Computed values

La3TlC (Pm-3m) was studied in r²SCAN (remark: metallic, and in good metals electrons carry most of the heat), where its K/G equals 1.51, its longitudinal wave velocity equals 3.91 km s⁻¹, its transverse sound velocity equals 2.32 km s⁻¹, its average speed of sound equals 2.57 km s⁻¹, its Debye temperature (ΘD) equals 249 K and its minimum lattice thermal conductivity κ_min equals 0.51 W/mK.